First-principles data

Within r²SCAN, SnP2 (Cmmm, orthorhombic) is found to have a resistivity–mean free path product along the worst axis of 18.2 ×10⁻¹⁶ Ω m².

Within r²SCAN, Cr2Mn4Zn3C3 (C2/c, monoclinic) is found to have a resistivity–mean free path product along the worst axis of 127 ×10⁻¹⁶ Ω m².

Rh3Pt5 (Cmmm, orthorhombic) was studied in r²SCAN, where its resistivity–mean free path product along the worst axis equals 5.21 ×10⁻¹⁶ Ω m² and its degree of transport spin polarisation equals 5 %.

Within r2SCAN+rVV10, Rb4Pu3HfSe8 (R-3m) is found to have a resistivity–mean free path product along the worst axis of 561 ×10⁻¹⁶ Ω m² and a degree of transport spin polarisation of 100 %.

Within r²SCAN, Co2Ni5 (C2/c, monoclinic) is found to have a resistivity–mean free path product along the worst axis of 9.29 ×10⁻¹⁶ Ω m² and a degree of transport spin polarisation of 80 %.

Y2Sc3S4 (P-3m1, trigonal) was studied in r²SCAN, where its resistivity–mean free path product along the worst axis equals 24.0 ×10⁻¹⁶ Ω m².

RuRh3Zn2 (P4/mmm, tetragonal) was studied in r²SCAN, where its resistivity–mean free path product along the worst axis equals 17.9 ×10⁻¹⁶ Ω m².

La2MgAl (P4/mmm, tetragonal) was studied in r²SCAN, where its resistivity–mean free path product along the worst axis equals 27.5 ×10⁻¹⁶ Ω m².

Within r²SCAN, Ti2Pd3Pt3 (P63/mmc, hexagonal) is found to have a resistivity–mean free path product along the worst axis of 45.0 ×10⁻¹⁶ Ω m².

Within r2SCAN+rVV10, Bi2Sn2Te5 (P-3m1, trigonal) is found to have a resistivity–mean free path product along the worst axis of 987 ×10⁻¹⁶ Ω m².

Within r²SCAN, Y2FeIrGa4 (Amm2) is found to have a resistivity–mean free path product along the worst axis of 49.0 ×10⁻¹⁶ Ω m².

La3Rh4Si4 (Immm, orthorhombic) was studied in r²SCAN, where its resistivity–mean free path product along the worst axis equals 51.6 ×10⁻¹⁶ Ω m².

Within r²SCAN, BaMgAl (C2/m, monoclinic) is found to have a resistivity–mean free path product along the worst axis of 49.6 ×10⁻¹⁶ Ω m² and a degree of transport spin polarisation of -21 %.

LaYIn (I4mm, tetragonal) was studied in r²SCAN, where its resistivity–mean free path product along the worst axis equals 114 ×10⁻¹⁶ Ω m².

MgPd6In3 (P21/m, monoclinic) was studied in r²SCAN, where its resistivity–mean free path product along the worst axis equals 21.6 ×10⁻¹⁶ Ω m².

Within r²SCAN, MgNi3Ga2 (P6/mmm, hexagonal) is found to have a resistivity–mean free path product along the worst axis of 30.4 ×10⁻¹⁶ Ω m².

Within r2SCAN+rVV10, SbAs (R3m, rhombohedral) is found to have a resistivity–mean free path product along the worst axis of 86.3 ×10⁻¹⁶ Ω m².

Within r²SCAN, La3RhZn (Fmmm, orthorhombic) is found to have a resistivity–mean free path product along the worst axis of 27.7 ×10⁻¹⁶ Ω m² and a degree of transport spin polarisation of -5 %.

MnPt3Al (C2/c, monoclinic) was studied in r²SCAN, where its resistivity–mean free path product along the worst axis equals 21.6 ×10⁻¹⁶ Ω m².

MgCoGe (P4/nmm, tetragonal) was studied in r²SCAN, where its resistivity–mean free path product along the worst axis equals 14.4 ×10⁻¹⁶ Ω m².

Sc5BiSb4 (Immm, orthorhombic) was studied in r2SCAN+rVV10, where its resistivity–mean free path product along the worst axis equals 48.4 ×10⁻¹⁶ Ω m².

Within r²SCAN, Mg5Ga3 (Fmmm) is found to have a resistivity–mean free path product along the worst axis of 11.7 ×10⁻¹⁶ Ω m².

Within r²SCAN, MnRhPd6 (C2/m, monoclinic) is found to have a resistivity–mean free path product along the worst axis of 14.9 ×10⁻¹⁶ Ω m² and a degree of transport spin polarisation of 43 %.

Within r²SCAN, Sc2InC MAX phase is found to have a resistivity–mean free path product along the worst axis of 548 ×10⁻¹⁶ Ω m².

Ba3Zn9Al2 (Immm, orthorhombic) was studied in r²SCAN, where its resistivity–mean free path product along the worst axis equals 31.3 ×10⁻¹⁶ Ω m².

BaPdSnBi (Cmcm, orthorhombic) was studied in r2SCAN+rVV10, where its resistivity–mean free path product along the worst axis equals 40.6 ×10⁻¹⁶ Ω m².

MoCr5 (Cmmm) was studied in r²SCAN, where its resistivity–mean free path product along the worst axis equals 43.1 ×10⁻¹⁶ Ω m².

Within r²SCAN, Ba3Zn2Al4 (P-6m2, hexagonal) is found to have a resistivity–mean free path product along the worst axis of 233 ×10⁻¹⁶ Ω m² and a degree of transport spin polarisation of -4 %.

Y2Rh5SnB2 (P4/mbm, tetragonal) was studied in r²SCAN, where its resistivity–mean free path product along the worst axis equals 132 ×10⁻¹⁶ Ω m².

Mg4Al3 (P63/m, hexagonal) was studied in r²SCAN, where its resistivity–mean free path product along the worst axis equals 10.8 ×10⁻¹⁶ Ω m².

La3YAl4 (P4/mmm, tetragonal) was studied in r²SCAN, where its resistivity–mean free path product along the worst axis equals 54.6 ×10⁻¹⁶ Ω m².

Within r²SCAN, ScCoIr2Ga4 (R-3m, rhombohedral) is found to have a resistivity–mean free path product along the worst axis of 57.1 ×10⁻¹⁶ Ω m².